DFT results

Within HSE06, Mo2TaB2 (P4/mbm, tetragonal) (+1.6% biaxial strain in the (001) plane) is found to have a volume of 12 A^3/atom.

Within r²SCAN, Mg6InBi (P4/mmm) is found to have an average QTAIM atomic volume of Mg of 11.8 Å^3, an average QTAIM atomic volume of In of 59.4 Å^3 and an average QTAIM atomic volume of Bi of 53.7 Å^3.

Within r²SCAN, RuFeLa2Si4 (Amm2, orthorhombic) is found to have a shear modulus of 69.1 GPa, an elastic modulus of 171 GPa, a Poisson ratio (ν) of 0.24, a ρ of 6.04 g/cm3, a modulus of hydrostatic compression of 109 GPa and an A^U of 0.18.

Within r2SCAN + SOC, InCuSeS (I212121, orthorhombic) (remark: The undoped crystal's own electrons and holes change the coefficient by 10 μV/K or more up to 10¹⁸ per cm³ at 300 K, up to 10¹⁹ at 600 K and up to 10²⁰ at 900 K, and the second set's often at heavier doping and lower temperature too. Those values, of which some even have their sign reversed, hang on the gap, and on giving electrons and holes the same relaxation time. r2SCAN usually makes a gap too narrow. HSE06 gives these bands a gap of 0.97 eV) is found to have an undoped Seebeck coefficient α at 300 K (scattering rate ∝ DOS) of -259 μV K⁻¹, an undoped Seebeck coefficient α at 600 K (scattering rate ∝ DOS) of -114 μV K⁻¹ and an undoped Seebeck coefficient α at 900 K (scattering rate ∝ DOS) of -76 μV K⁻¹.